Computed values

Crystal; Symmetry; Theory; Result
BaLaPd10; Pmmm; r2SCAN meta-GGA; "4d-projected electron count per Pd site in the occupied bands 9.3; mean energy of the filled palladium 4d states measured from the Fermi level -2.49 eV"
C₁₅H₁₅FN₄O₂S₂; No. 2; r2SCAN+rVV10; "2p-projected electron count per C site in the occupied bands 2.7; band center ε_2p − E_VBM of occupied C states -5.26 eV; 1s-projected electron count per H site in the occupied bands 0.7; band center ε_1s − E_VBM of occupied H states -5.76 eV; 2p-projected electron count per O site in the occupied bands 4.5; band center ε_2p − E_VBM of occupied O states -3.58 eV"